formula & space group & system & theory & result \\
\hline
Li2Se4SnTh & P2/m & - & r²SCAN+rVV10 & calculated E_g (direct) 1.16 eV; calculated band-gap energy (incl. SOC) 0.97 eV \\
InP2Tl & R3m & - & r²SCAN & net magnetization 0.00 μB/atom \\
CrFeV4 & C2/m & - & r²SCAN + SOC & orbital moment μ_L of Cr for b-axis magnetisation -0.005 μB \\
B12H12IK3 & R-3m & n-type carriers & r²SCAN + SOC & thermoelectric power (TEP) at 900 K with doping of 1e+18 per cubic centimetre -532 uV/K; thermoelectric power (TEP) at 900 K with doping of 1e+19 per cubic centimetre -335 uV/K; thermoelectric power (TEP) at 900 K with doping of 1e+20 per cubic centimetre -155 uV/K \\